Computed values

r²SCAN gives As1 Co1 Te1 [Pmn2₁] a reflectance (λ = 450 nm) of 54 %, a reflectance (λ = 550 nm) of 53 %, a reflectance (λ = 633 nm) of 52 % and a reflectance (λ = 650 nm) of 52 %.

r²SCAN gives Zr3Zn [Pmma] a reflectance (λ = 450 nm) of 57 %, a reflectance (λ = 550 nm) of 55 %, a reflectance (λ = 633 nm) of 59 % and a reflectance (λ = 650 nm) of 60 %.

HSE gives Al5 As4 In1 P2 [P3m1] (under 1 GPa pressure) a calculated minimum direct energy gap of 1.998 eV and a harmonic mean of the directional hole effective masses of 0.310 m_0.

r²SCAN+DMFT at 600 K with a fixed double counting, paramagnetic gives Al4 Co1 Ge2 Y2 [I4/mmm] a calculated paramagnetic-phase band gap from dynamical mean-field theory of 0.0 eV, a DMFT mass enhancement 1/Z of 1.04, an electronic specific heat coefficient γ per formula unit from dynamical mean-field theory of 4.4 mJ/(mol K²), a largest unscreened (instantaneous) local moment along one axis within DMFT of 1.26 Bohr magnetons and a largest screened local moment along one axis from paramagnetic DMFT of 0.03 Bohr magnetons.